DFT results

Sr2RuAlO6 [Fm-3m], +0.5% biaxial strain in the (001) plane by DFT (r2SCAN) (remark: not the ground state) → maximum spin magnetic moment on a single atom 1.708 Bohr magnetons, strain-induced change in total energy 0.613 meV/atom, average in-plane normal stress (+ tensile, − compressive) 1.697 GPa
Ca2MnCrF10 [P-1, no. 2], pressure: 6 GPa by OFR2 → maximum spin magnetic moment on a single atom 3.622 Bohr magnetons
iron orthoniobate [P-1, no. 2] by PBE+U → maximum spin magnetic moment on a single atom 4.290 Bohr magnetons
K4IrO4 [C2/m] by vdW-DF → maximum spin magnetic moment on a single atom 1.562 Bohr magnetons
ScVP2O8 [C2/m, no. 12] by TASK → maximum spin magnetic moment on a single atom 1.991 Bohr magnetons
Sr2LuFeO6 [Fm-3m] by WC (remark: not the ground state) → maximum spin magnetic moment on a single atom 2.377 Bohr magnetons
SrCrF6 [R-3m, no. 166] by hybrid DFT (HSE06) (remark: doubtful: the run may have ended in a false, metastable or unconverged electronic or spin state) → maximum spin magnetic moment on a single atom 2.094 Bohr magnetons
magnetite (ferrosoferric oxide), pressure: 15 GPa by r2SCAN+rVV10 (remark: doubtful: the run may have ended in a false, metastable or unconverged electronic or spin state) → maximum spin magnetic moment on a single atom 3.933 Bohr magnetons [experiment: Fe3O4 (Fd-3m) at ambient pressure: ordered moment = 3.6 μB (single crystal, for Fe, 298 K, B (octahedral) site, possibly 1.2% Ti, room temperature uncertain)]
nickel cyanamide [Cmcm, no. 63], neutral vacancy on the nickel sublattice (V(Ni)), 32 atoms per supercell by DFT (r2SCAN) → maximum spin magnetic moment on a single atom 1.447 Bohr magnetons
UWB4 [Cmmm, no. 65] by hybrid DFT (HSE06) (remark: doubtful) → maximum spin magnetic moment on a single atom 1.647 Bohr magnetons
Bi2RuFeO6 [Cm] by HSEsol → maximum spin magnetic moment on a single atom 4.202 Bohr magnetons
AgCuF3 [Pnma], (001) surface, 5.5 Å film by DFT-PBEsol (remark: doubtful) → maximum spin magnetic moment on a single atom 0.000 Bohr magnetons
AgMnO2 [C2/m], (010) surface, 8.6 Å film by vdW-DF-C09 (remark: not the ground state) → maximum spin magnetic moment on a single atom 3.686 Bohr magnetons
TiTaO4 [I41md, no. 109] by hybrid DFT (HSE06) → maximum spin magnetic moment on a single atom 0.748 Bohr magnetons
manganese difluoride [Pbcn, no. 60] by r2SCAN+rVV10 → maximum spin magnetic moment on a single atom 4.405 Bohr magnetons [experiment: MnF2 (rutile, P42/mnm): ordered moment = 5 μB (for Mn)]
PbFCl-type NdSeF by HISS → maximum spin magnetic moment on a single atom 2.944 Bohr magnetons